DFT results

Formula; Symmetry; Case; Method; Result
Pd8Al21(101) surface; I4_1/a, No. 88; top layer Al, then PdAl2; DFT-r2SCAN; isotropic surface stress f (tensile positive) 1.7 N/m
VZn; P4/mmm, No. 123; -; DFT-r2SCAN; "ε2 at 3 eV excluding the intraband (Drude) term 24; ε2 at 5 eV excluding the intraband (Drude) term 7.9"
C18H16N2O2; Pnc2, No. 30; -; r²SCAN+rVV10; "N quadrupolar coupling magnitude 4.80 MHz; highest ν_NQR(N) 3.63 MHz"
CsCu2GeF8; C2/m, No. 12; -; DFT-HSE06; theoretical electronic band gap 0.56 eV